compound  symmetry  system  method  remark  result
ordered Ga<sub>0.2</sub>Al<sub>0.8</sub>P  Imm2, no. 44  P<sub>Ga</sub> center, in the growth limit that most favours this defect  r2SCAN with HSE06 band edges  -  formation energy with Fermi level at valence band top (charge +2) -0.77 eV; formation energy with Fermi level at valence band top (charge +1) 0.47 eV; formation energy with Fermi level at valence band top (charge 0) 1.96 eV; formation energy with Fermi level at valence band top (charge -1) 4.21 eV; formation energy with Fermi level at valence band top (charge -2) 7.00 eV
K4ZnAs2  R-3m, #166  K antisite on the Zn site, at the chemical potential limit most favorable to the defect  r2SCAN+rVV10 with HSE06 band edges  -  formation energy with Fermi level at valence band top (charge +3) -0.19 eV; formation energy with Fermi level at valence band top (charge +2) -0.57 eV; formation energy with Fermi level at valence band top (charge +1) -0.12 eV; formation energy with Fermi level at valence band top (charge 0) 0.97 eV; formation energy with Fermi level at valence band top (charge -1) 2.42 eV
IrSbP  P21/c  Sb vacancy, in the growth that favours it most  r2SCAN with HSE06 band edges  -  formation energy with Fermi level at valence band top (charge +1) 3.02 eV; formation energy with Fermi level at valence band top (charge 0) 3.26 eV; formation energy with Fermi level at valence band top (charge -1) 4.01 eV; formation energy with Fermi level at valence band top (charge -2) 5.00 eV; formation energy with Fermi level at valence band top (charge -3) 6.28 eV
ordered Hg<sub>0.25</sub>Cd<sub>0.75</sub>Se  Pmn2<sub>1</sub>, no. 31  Se<sub>Hg</sub> center, in the growth limit that most favours this defect  r2SCAN+rVV10 with HSE06 band edges  -  formation energy with Fermi level at valence band top (charge +2) 0.90 eV; formation energy with Fermi level at valence band top (charge +1) 1.01 eV; formation energy with Fermi level at valence band top (charge 0) 1.32 eV; formation energy with Fermi level at valence band top (charge -1) 2.75 eV; formation energy with Fermi level at valence band top (charge -2) 3.95 eV
laurionite-type Ba(OH)I  -  V<sub>I</sub> center, in the growth limit that most favours this defect  r2SCAN+rVV10 with HSE06 band edges  -  formation energy with Fermi level at valence band top (charge +1) -1.92 eV; formation energy with Fermi level at valence band top (charge 0) 1.92 eV; formation energy with Fermi level at valence band top (charge -1) 6.72 eV; formation energy with Fermi level at valence band top (charge -2) 12.47 eV
SrCuSeF  P4/nmm, no. 129  La<sub>Sr</sub> center, in the growth limit that most favours this defect  r2SCAN with HSE06 band edges  further charges may be stable  formation energy with Fermi level at valence band top (charge +1) -0.31 eV
Te<sub>2</sub>SO<sub>7</sub>  Pmn2<sub>1</sub>, no. 31  V<sub>Te</sub> center, in the growth limit that most favours this defect  r2SCAN+rVV10 with HSE06 band edges  From another starting structure this defect rearranged the whole cell, so a lower form exists, its energies are upper limits, and its levels may be wrong  formation energy with Fermi level at valence band top (charge +2) 3.88 eV; formation energy with Fermi level at valence band top (charge +1) 4.07 eV; formation energy with Fermi level at valence band top (charge 0) 5.38 eV; formation energy with Fermi level at valence band top (charge -1) 6.58 eV; formation energy with Fermi level at valence band top (charge -3) 10.60 eV; formation energy with Fermi level at valence band top (charge -4) 12.13 eV
high-pressure clinoenstatite (MgSiO<sub>3</sub>)  -  H<sub>i</sub> center, in the growth limit that most favours this defect  r2SCAN with HSE06 band edges  further charges may be stable  formation energy with Fermi level at valence band top (charge +1) -2.08 eV; formation energy with Fermi level at valence band top (charge -1) 6.95 eV
strontium copper indium sulfide SrCuInS<sub>3</sub>  P2<sub>1</sub>/m, no. 11  vanadium dopant on a copper site, in the growth limit that most favours this defect  r2SCAN with HSE06 band edges  -  formation energy with Fermi level at valence band top (charge +4) 0.59 eV; formation energy with Fermi level at valence band top (charge +3) 0.20 eV; formation energy with Fermi level at valence band top (charge +2) 0.04 eV; formation energy with Fermi level at valence band top (charge +1) 0.96 eV; formation energy with Fermi level at valence band top (charge 0) 2.23 eV; formation energy with Fermi level at valence band top (charge -1) 3.69 eV
Cu2ZnGeTe4  I-4  Cu on Zn's site, in the growth that favours it most  r2SCAN+rVV10 with HSE06 band edges  -  formation energy with Fermi level at valence band top (charge 0) 0.27 eV; formation energy with Fermi level at valence band top (charge -1) 0.29 eV
1T-TiS2  P-3m1  Cl on S's site, in the growth that favours it most  r2SCAN+rVV10 with HSE06 band edges  -  formation energy with Fermi level at valence band top (charge +1) -0.37 eV; formation energy with Fermi level at valence band top (charge 0) 0.25 eV
Be<sub>2</sub>GeSiP<sub>4</sub>  I-4, no. 82  V<sub>Be</sub> center, 2c position, (x, y, z) = (0, 0.5, 0.25), growth chemical potentials minimizing the defect's E<sub>form</sub>  r2SCAN with HSE06 band edges  further charges may be stable  formation energy with Fermi level at valence band top (charge +2) 1.76 eV; formation energy with Fermi level at valence band top (charge +1) 2.35 eV; formation energy with Fermi level at valence band top (charge -2) 4.06 eV